Computed values

r²SCAN run on Au2SbSe in Cm finished: unscreened plasma frequency = 3.81 eV, root-mean-square Fermi velocity = 6.92 ×10⁵ m/s, λ × ρ_0 = 25.6 ×10⁻¹⁶ Ω m², lowest free-carrier plasma energy = 1.57 eV, maximum plasma frequency = 5.41 eV, product of bulk resistivity and mean free path (ρ_0λ) along the optimal axis = 13.6 ×10⁻¹⁶ Ω m²
r²SCAN run on TiCo2Pd in P4/mmm finished: unscreened plasma frequency = 3.93 eV, root-mean-square Fermi velocity = 3.94 ×10⁵ m/s, λ × ρ_0 = 14.3 ×10⁻¹⁶ Ω m², lowest free-carrier plasma energy = 3.86 eV, maximum plasma frequency = 4.06 eV, product of bulk resistivity and mean free path (ρ_0λ) along the optimal axis = 12.5 ×10⁻¹⁶ Ω m²
r²SCAN+rVV10 run on La6As2PS3 in C2/m finished: unscreened plasma frequency = 3.91 eV, root-mean-square Fermi velocity = 6.64 ×10⁵ m/s, λ × ρ_0 = 22.2 ×10⁻¹⁶ Ω m², lowest free-carrier plasma energy = 3.77 eV, maximum plasma frequency = 4.18 eV, product of bulk resistivity and mean free path (ρ_0λ) along the optimal axis = 19.8 ×10⁻¹⁶ Ω m²
r²SCAN run on Ca10Sn6F in I-42m finished: unscreened plasma frequency = 1.11 eV, root-mean-square Fermi velocity = 1.33 ×10⁵ m/s, λ × ρ_0 = 60.0 ×10⁻¹⁶ Ω m², lowest free-carrier plasma energy = 0.98 eV, maximum plasma frequency = 1.33 eV, product of bulk resistivity and mean free path (ρ_0λ) along the optimal axis = 44.3 ×10⁻¹⁶ Ω m²
r²SCAN+rVV10 run on ordered NbTe1.5S0.5 in P3m1 finished: unscreened plasma frequency = 1.42 eV, root-mean-square Fermi velocity = 2.03 ×10⁵ m/s, λ × ρ_0 = 57.7 ×10⁻¹⁶ Ω m², lowest free-carrier plasma energy = 0.40 eV, maximum plasma frequency = 1.71 eV, product of bulk resistivity and mean free path (ρ_0λ) along the optimal axis = 40.2 ×10⁻¹⁶ Ω m²
r²SCAN run on La3Mg2Al in P-3m1 finished: unscreened plasma frequency = 3.00 eV, root-mean-square Fermi velocity = 3.27 ×10⁵ m/s, λ × ρ_0 = 19.2 ×10⁻¹⁶ Ω m², lowest free-carrier plasma energy = 2.95 eV, maximum plasma frequency = 3.03 eV, product of bulk resistivity and mean free path (ρ_0λ) along the optimal axis = 18.7 ×10⁻¹⁶ Ω m²
r²SCAN run on NbVAu in Fmm2 finished: unscreened plasma frequency = 4.16 eV, root-mean-square Fermi velocity = 4.10 ×10⁵ m/s, λ × ρ_0 = 13.1 ×10⁻¹⁶ Ω m², lowest free-carrier plasma energy = 3.70 eV, maximum plasma frequency = 4.53 eV, product of bulk resistivity and mean free path (ρ_0λ) along the optimal axis = 11.3 ×10⁻¹⁶ Ω m²
r²SCAN run on Ir2Zn6Ga in C2/m finished: unscreened plasma frequency = 5.54 eV, root-mean-square Fermi velocity = 7.32 ×10⁵ m/s, λ × ρ_0 = 12.2 ×10⁻¹⁶ Ω m², lowest free-carrier plasma energy = 4.69 eV, maximum plasma frequency = 6.83 eV, product of bulk resistivity and mean free path (ρ_0λ) along the optimal axis = 8.83 ×10⁻¹⁶ Ω m²
r²SCAN run on CuAgAl in C2/m finished: unscreened plasma frequency = 7.39 eV, root-mean-square Fermi velocity = 11.2 ×10⁵ m/s, λ × ρ_0 = 10.5 ×10⁻¹⁶ Ω m², lowest free-carrier plasma energy = 7.07 eV, maximum plasma frequency = 7.83 eV, product of bulk resistivity and mean free path (ρ_0λ) along the optimal axis = 9.70 ×10⁻¹⁶ Ω m²
r²SCAN+rVV10 run on La6Sb2AsSe3 in C2/m finished: unscreened plasma frequency = 3.32 eV, root-mean-square Fermi velocity = 5.67 ×10⁵ m/s, λ × ρ_0 = 26.5 ×10⁻¹⁶ Ω m², lowest free-carrier plasma energy = 3.10 eV, maximum plasma frequency = 3.66 eV, product of bulk resistivity and mean free path (ρ_0λ) along the optimal axis = 22.8 ×10⁻¹⁶ Ω m²
r²SCAN run on VCrAs4 in Cm finished: unscreened plasma frequency = 1.29 eV, root-mean-square Fermi velocity = 2.09 ×10⁵ m/s, λ × ρ_0 = 70.0 ×10⁻¹⁶ Ω m², lowest free-carrier plasma energy = 0.98 eV, maximum plasma frequency = 1.67 eV, product of bulk resistivity and mean free path (ρ_0λ) along the optimal axis = 49.9 ×10⁻¹⁶ Ω m²
r²SCAN+rVV10 run on Cu3GeTe4 in Pmn2_1 finished: unscreened plasma frequency = 2.43 eV, root-mean-square Fermi velocity = 4.19 ×10⁵ m/s, λ × ρ_0 = 36.9 ×10⁻¹⁶ Ω m², lowest free-carrier plasma energy = 2.30 eV, maximum plasma frequency = 2.65 eV, product of bulk resistivity and mean free path (ρ_0λ) along the optimal axis = 31.1 ×10⁻¹⁶ Ω m²
r²SCAN run on HoMo3B7 in Pnma finished: unscreened plasma frequency = 2.87 eV, root-mean-square Fermi velocity = 3.72 ×10⁵ m/s, λ × ρ_0 = 23.4 ×10⁻¹⁶ Ω m², lowest free-carrier plasma energy = 2.29 eV, maximum plasma frequency = 3.42 eV, product of bulk resistivity and mean free path (ρ_0λ) along the optimal axis = 16.3 ×10⁻¹⁶ Ω m²
r²SCAN run on Ni2HfGa in P63/mmc finished: unscreened plasma frequency = 4.54 eV, root-mean-square Fermi velocity = 4.41 ×10⁵ m/s, λ × ρ_0 = 11.4 ×10⁻¹⁶ Ω m², lowest free-carrier plasma energy = 3.35 eV, maximum plasma frequency = 5.03 eV, product of bulk resistivity and mean free path (ρ_0λ) along the optimal axis = 9.62 ×10⁻¹⁶ Ω m²
r²SCAN run on Fe2Al in C2/m finished: unscreened plasma frequency = 5.31 eV, root-mean-square Fermi velocity = 5.28 ×10⁵ m/s, λ × ρ_0 = 11.7 ×10⁻¹⁶ Ω m², lowest free-carrier plasma energy = 4.85 eV, maximum plasma frequency = 5.58 eV, product of bulk resistivity and mean free path (ρ_0λ) along the optimal axis = 10.3 ×10⁻¹⁶ Ω m²
r²SCAN run on tetragonal Ni12P5 finished: unscreened plasma frequency = 3.09 eV, root-mean-square Fermi velocity = 2.66 ×10⁵ m/s, λ × ρ_0 = 15.4 ×10⁻¹⁶ Ω m², lowest free-carrier plasma energy = 2.86 eV, maximum plasma frequency = 3.49 eV, product of bulk resistivity and mean free path (ρ_0λ) along the optimal axis = 11.3 ×10⁻¹⁶ Ω m²